crystal	symmetry	method	result
CdZn(CN2)2	I212121, No. 24	HSE	unit cell volume 486.7 Å³; number of formula units Z 4
AuPd4	R-3m, No. 166	EAM (force field)	unit cell volume (hexagonal axes, 15 atoms) 227.7 Å³
Ba2VS2Se2	I4/mmm, No. 139	PET-OMat-S (machine-learned potential)	unit cell volume 369.9 Å³; number of formula units Z 2
AuBiH4	Cmmm, No. 65	DFT-LDA	unit cell volume (12 atoms) 148.4 Å³
Mg13Al16	I-43m	r²SCAN	unit cell volume 1112 Å³; number of formula units Z 2; volume per atom 19.17 Å³
ScPO4 (scandium orthophosphate)	P6222, No. 180	MACE-MPA-0 (machine-learned potential)	unit cell volume (Z = 3) 324.1 Å³; volume per atom 18.01 Å³
MnCo	Cmcm	GGA-PBEsol	unit cell volume 160.9 Å³; number of formula units Z 8; volume per atom 10.06 Å³
HfNi4Ga	Cmmm, No. 65	r²SCAN+SOC	unit cell volume 154.1 Å³; number of formula units Z 2; volume per atom 12.84 Å³
Ga2AlP2As	Cm, No. 8	GGA-PBEsol	unit cell volume (Z = 2) 252.1 Å³
GaAl4As2Sb3	I-4m2, No. 119	r²SCAN+D4	unit cell volume (20 atoms) 529.4 Å³
Sn4Ge5Si5	R3m	r²SCAN	unit cell volume (hexagonal axes) 1055 Å³; number of formula units Z 3
Ga2SeTe2	Cc, No. 9	vdW-DF-cx	unit cell volume 597.9 Å³; number of atoms in the cell 20; volume per atom 29.90 Å³